DFT results

crystal & space group & system & functional & remark & result \\
\hline
NiAu$_8$ & I4/mmm, No. 139 & uniaxially strained by +1% along [100] & DFT (r2SCAN) & - & electronic DOS in a window of about ±0.2 eV centered on the Fermi energy 0.374 states/eV per atom; strain-induced change in total energy 0.280 meV per atom; uniaxial stress σ (positive in tension) 0.534 GPa \\
Ag$_2$Te$_2$Se & C2/m, No. 12 & -1.5% biaxial strain parallel to (001) & DFT (r2SCAN) & - & electronic DOS in a window of about ±0.2 eV centered on the Fermi energy 0.505 states/eV per atom; ⟨σ$_∥$⟩ (tension positive) -0.751 GPa \\
ZrV$_5$ & Cmmm, No. 65 & - & HSE12s & doubtful: it relaxed to a cell whose proportions differ from the given one's by over 8% & electronic DOS in a window of about ±0.2 eV centered on the Fermi energy 1.165 states/eV per atom \\
Ba$_2$Mg$_4$PbSn$_3$ & P$\bar{4}$m2, No. 115 & at the lattice parameters of Ba$_2$Mg$_4$GaSn$_3$ & DFT (PBEsol) & - & electronic DOS in a window of about ±0.2 eV centered on the Fermi energy 0.180 states/eV per atom \\
TlGaSTe & P3m1, No. 156 & +3% biaxial strain in (0001), no Poisson relaxation & rev-vdW-DF2 & - & electronic DOS in a window of about ±0.2 eV centered on the Fermi energy 0.108 states/eV per atom; strain-induced change in total energy 10.07 meV per atom; ⟨σ$_∥$⟩ (tension positive) 1.835 GPa \\
TiRuRhZn & - & film, in (110) orientation,, slab thickness of about 8 Å & vdW-DF-cx & - & electronic DOS in a window of about ±0.2 eV centered on the Fermi energy 0.620 states/eV per atom \\
tetragonal Ti2CuB2 & P4/mbm, tetragonal & - & rMS-RPBEl & - & electronic DOS in a window of about ±0.2 eV centered on the Fermi energy 0.515 states/eV per atom \\
ZrNb$_4$Mn$_5$(110) surface & P4/mmm, No. 123 & 4.3-Å-thick slab & DFT (LDA) & doubtful & electronic DOS in a window of about ±0.2 eV centered on the Fermi energy 1.453 states/eV per atom \\
PdSn$_4$ & Ccce, No. 68 & uniaxially strained by +1% along [100] & vdW-DF-C09 & doubtful & electronic DOS in a window of about ±0.2 eV centered on the Fermi energy 0.419 states/eV per atom \\
Ta$_2$HfVN$_4$ & P4mm, No. 99 & - & vdW-DF-cx & - & electronic DOS in a window of about ±0.2 eV centered on the Fermi energy 0.507 states/eV per atom \\
CoPdNi$_2$ & P$\bar{6}$m2, No. 187 & - & vdW-DF-C09 & - & electronic DOS in a window of about ±0.2 eV centered on the Fermi energy 1.271 states/eV per atom; mean carrier speed at the Fermi energy 2.703 10⁵ m/s; spin polarization near the Fermi level -71.81 %; maximum spin magnetic moment on a single atom 1.721 μB \\
BaCuZn$_3$ & I4mm, No. 107 & - & hybrid DFT (HSE06) & - & electronic DOS in a window of about ±0.2 eV centered on the Fermi energy 0.505 states/eV per atom \\
Pd$_4$PtNi$_5$ & C2/m, No. 12 & at the lattice parameters of Fe$_4$PtNi$_5$ & DFT (r2SCAN) & - & electronic DOS in a window of about ±0.2 eV centered on the Fermi energy 1.061 states/eV per atom; spin polarization near the Fermi level -73.31 %; maximum spin magnetic moment on a single atom 0.829 μB \\
Mg4NiRh & Cmmm & - & DFT (r2SCAN) & - & electronic DOS in a window of about ±0.2 eV centered on the Fermi energy 0.362 states/eV per atom \\
CoGa$_2$ & P4/mmm, No. 123 & - & vdW-DF3-opt2 & - & electronic DOS in a window of about ±0.2 eV centered on the Fermi energy 0.556 states/eV per atom; mean carrier speed at the Fermi energy 5.267 10⁵ m/s \\
Ta$_4$W$_2$Ru$_3$ & P$\bar{3}$m1, No. 164 & - & hybrid DFT (HSE06) & - & electronic DOS in a window of about ±0.2 eV centered on the Fermi energy 0.657 states/eV per atom \\
MoAg$_2$ & R$\bar{3}$m, No. 166 & - & DFT (PBEsol) & - & electronic DOS in a window of about ±0.2 eV centered on the Fermi energy 0.676 states/eV per atom; mean carrier speed at the Fermi energy 6.100 10⁵ m/s; shear modulus (VRH average) 34.25 GPa; VRH-averaged elastic modulus E 96.17 GPa; elastic constant C$_{11}$ 241.7 GPa; elastic constant C$_{12}$ 210.4 GPa \\
Sc$_2$SiS & R$\bar{3}$m, No. 166 & - & hybrid DFT (HSE06) & - & electronic DOS in a window of about ±0.2 eV centered on the Fermi energy 0.190 states/eV per atom; mean carrier speed at the Fermi energy 6.067 10⁵ m/s; shear modulus (VRH average) 49.78 GPa; VRH-averaged elastic modulus E 124.8 GPa; elastic constant C$_{11}$ 132.4 GPa; elastic constant C$_{12}$ 55.29 GPa \\
Au & R-3m & - & hybrid DFT (HSE06) & - & electronic DOS in a window of about ±0.2 eV centered on the Fermi energy 0.240 states/eV per atom \\
Mn$_3$CdN & Pm$\bar{3}$m, No. 221 & - & DFT (r2SCAN) & not the ground state & electronic DOS in a window of about ±0.2 eV centered on the Fermi energy 0.364 states/eV per atom; spin polarization near the Fermi level -54.48 %; maximum spin magnetic moment on a single atom 3.361 μB \\
CoPt(101) surface & P4/nmm, No. 129 & 10.0-Å-thick slab & DFT (PBEsol) & - & electronic DOS in a window of about ±0.2 eV centered on the Fermi energy 1.057 states/eV per atom; spin polarization near the Fermi level -49.70 %; maximum spin magnetic moment on a single atom 1.968 μB \\
Hf3Ta2N5 & C2/m & - & LAK & - & electronic DOS in a window of about ±0.2 eV centered on the Fermi energy 0.272 states/eV per atom \\
Zn$_3$Al & C2/m, No. 12 & +1% biaxial strain parallel to (010) & optB88-vdW & - & electronic DOS in a window of about ±0.2 eV centered on the Fermi energy 0.295 states/eV per atom; mean carrier speed at the Fermi energy 13.62 10⁵ m/s \\
Cu$_2$NiSn & R3m, No. 160 & P = 7.5 GPa & DFT (LDA) & - & electronic DOS in a window of about ±0.2 eV centered on the Fermi energy 0.402 states/eV per atom \\